First-principles data

[r2SCAN] BaSr5 (Cmmm): unit cell volume = 700.4 Å³, number of atoms in the cell = 12, volume per atom = 58.37 Å³